formula & space group & case & method & remark & result \\
\hline
Li6ZnI8 & Fm-3m & - & r2SCAN with spin–orbit coupling & - & bandgap (r2SCAN, SOC included) 2.25 eV \\
TiAl3 on GaN(0001) & - & - & r2SCAN with HSE06 band edges & this method failed its lab check & barrier height Φ$_{Bn}$ 0.19 eV; barrier height Φ$_{Bp}$ 2.97 eV \\
Mg3ZrPt4 & Pmma & - & r²SCAN & - & volume-specific absorption cross-section σ$_{abs}$/V of a small sphere in H₂O (400–700 nm) 16 μm²/μm³; volume-specific absorption cross-section σ$_{abs}$/V of a small sphere in H₂O (700–1350 nm) 4.4 μm²/μm³ \\
(001)-oriented orthorhombic Th$_{3}$In$_{5}$ surface & Cmcm & terminated by In over 2 Th & r²SCAN & - & WF 3.75 eV \\
orthorhombic ordered Hf$_{0.5}$Ti$_{0.5}$Nb$_{7}$ & Cmmm & - & r²SCAN & - & unscreened Drude plasma energy 6.21 eV; minimum principal-axis bare plasma energy ħω_p,min 5.30 eV; lowest volume plasmon energy E$_{p}$ 10.40 eV; Q$_{LSP}$ (−ε′/ε″) at 633 nm 0.33; opaque-surface solar absorptance α$_{sol}$ 30 %; T$_{vis}$ of a 10 nm film 26 % \\
CaAgScS3 & P21/m & Ag on Ca's site & HSE & - & ε(0/-1) − E$_{v}$ 0.02 eV; E$_{c}$ − ε(0/-1) 1.54 eV \\
orthorhombic LuAlO$_{3}$ & - & electrons in the conduction band & r2SCAN with spin–orbit coupling & - & Seebeck coefficient α for a doping density of 1e+18/cm³ at room temperature -510 uV/K; Seebeck coefficient α for a doping density of 1e+19/cm³ at room temperature -322 uV/K; Seebeck coefficient α for a doping density of 1e+20/cm³ at room temperature -177 uV/K; Seebeck coefficient α for a doping density of 1e+21/cm³ at room temperature -67 uV/K \\
YMg4Al2 & Cmmm & - & r²SCAN & - & first-neighbor distance r(Al–Al) 2.47 angstrom; shortest Mg–Al bond length 2.80 angstrom; shortest Y–Al bond length 3.31 angstrom \\